Computed values

1. Al1 O4 Ta1 in C2/m, monoclinic, Zr(Ta) defect: r2SCAN, against HSE06's band edges E_A − E_V 1.74 eV, distance of the deepest charge transition level from the closer band edge 1.74 eV
2. 2H-WS2 in P6_3/mmc, hexagonal, N(S) defect: r2SCAN+rVV10, against HSE06's band edges E_A − E_V 0.16 eV, distance of the deepest charge transition level from the closer band edge 0.16 eV
3. O1 Se1 Zr1 in P2_13, cubic, Ti(Zr) defect: r2SCAN, against HSE06's band edges E_A − E_V 1.99 eV, distance of the deepest charge transition level from the closer band edge 0.96 eV
4. Al1 Ga7 P8 in F-43m, cubic, Mg(Al) defect: a hydrogen-like model (on r2SCAN's band mass) (remark: a hydrogen-like estimate) E_A − E_V 0.07 eV, distance of the deepest charge transition level from the closer band edge 0.07 eV
5. Al2 Ca3 P4 in C2/c, monoclinic, Si(P) defect: r2SCAN, against HSE06's band edges E_A − E_V 0.50 eV, distance of the deepest charge transition level from the closer band edge 0.50 eV, acceptor-related emission peak energy 1.08 eV, classical capture barrier 0.83 eV
6. zircon (ZrSiO4), Y(Zr) defect: r2SCAN, against HSE06's band edges E_A − E_V 0.81 eV, distance of the deepest charge transition level from the closer band edge 0.81 eV
7. SiO2 in Ibam, Bi on Si's site: r2SCAN, against HSE06's band edges E_A − E_V 3.49 eV, distance of the deepest charge transition level from the closer band edge 3.49 eV
8. Ge3 N4 in P31c, trigonal, Ga(Ge) defect: r2SCAN, against HSE06's band edges E_A − E_V 0.97 eV, distance of the deepest charge transition level from the closer band edge 0.97 eV